Computed values

hexagonal ordered WSe$_{1.5}$S$_{0.5}$ (P$\bar{6}$m2), temperature: 300 by Boltzmann equation in r2SCAN+rVV10 -> mean fractional phonon linewidth at room temperature from r²SCAN Boltzmann transport calculations 0.19 %, fractional contribution of intermode tunnelling to κ$_{ph}$ at room temperature from the phonon Boltzmann equation in r2SCAN 0.06 %
Tl2CdSnS4 (I-42m), temperature: 300 by Boltzmann equation in r2SCAN -> mean fractional phonon linewidth at room temperature from r²SCAN Boltzmann transport calculations 20.50 %